Simulation summary

GGA-PBEsol gives Pd5Mg (Cmmm) a formation energy of -0.3 eV per atom.
r2SCAN meta-GGA predicts that Y(SeO₃)Cl (Pnma, #62) has a formation energy of -2.2 eV per atom.
HSE06 hybrid DFT gives W2S3O3 (C2/m) (remark: doubtful: it relaxed to a cell whose proportions differ from the given one's by over 8%) a formation energy of -1.0 eV per atom.
r2SCAN meta-GGA predicts that Tl₄Pt₄O₁₃ (F4̄3m, #216) (no spin) has a formation energy of -0.8 eV per atom.
r2SCAN meta-GGA gives CaPd₂Si₃ (C2/m, #12) a formation energy of -0.6 eV per atom.
r2SCAN meta-GGA gives CrRh₃Zn₂ (Cmmm, #65) a formation energy of -0.4 eV per atom.
DFT-LDA predicts that Ni₂AgSn (Amm2, #38) (remark: doubtful: it includes the strain energy of another functional's geometry) has a formation energy of 0.0 eV per atom.
SevenNet-l3i5 (machine-learned potential) gives AuAl₈ (I4/mmm, #139) a formation energy of 0.0 eV per atom.
r2SCAN meta-GGA predicts that Y₃MgSn₂ (Pmn2₁, #31) has a formation energy of -0.7 eV per atom.
r2SCAN+rVV10 predicts that Sr₂Bi₄Sb (Fmmm, #69) has a formation energy of -0.5 eV per atom.
AM05 gives Cs₅F₄Cl (C2/m, #12) a formation energy of -2.7 eV per atom.
r2SCAN meta-GGA predicts that wolframite-type InVO4 (P2/c) has a formation energy of -2.2 eV per atom.
HSE06 hybrid DFT gives CdHg₃Sn₄Se₄ (P3m1, #156) a formation energy of -0.2 eV per atom.
r2SCAN meta-GGA predicts that Ti₃Nb₂Mn₅ (R3̄m, #166) has a formation energy of -0.1 eV per atom.
GAM predicts that HfTaNbAl₉ (Fmm2, #42) has a formation energy of -0.4 eV per atom.
r2SCAN meta-GGA predicts that Sc₅HfPt₆ (Immm, #71) has a formation energy of -1.3 eV per atom.
r2SCAN meta-GGA predicts that ErCr₂Si₂ (I4/mmm, #139) has a formation energy of -0.6 eV per atom.
r2SCAN+U predicts that Eu2MnSi2O7 (P-421m) has a formation energy of -3.1 eV per atom.
r2SCAN meta-GGA predicts that CdInGaGeN4 (Pc) has a formation energy of -0.2 eV per atom.
MACE-MPA-0 (machine-learned potential) gives SrMgZnGa₂ (I4̄m2, #119) a formation energy of -0.3 eV per atom.
r2SCAN meta-GGA gives Rb₂PtC₂ (P3̄m1, #164) a formation energy of -0.2 eV per atom.
r2SCAN+U gives Fr₂RbCeCl₆ (Fm3̄m, #225) a formation energy of -2.4 eV per atom.
r2SCAN meta-GGA predicts that LaRu₂B₂ (I4/mmm, #139) has a formation energy of -0.5 eV per atom.
PET-MAD-S 1.6 (machine-learned potential) predicts that Ta₃Mo₅ (Fmmm, #69) has a formation energy of -0.1 eV per atom.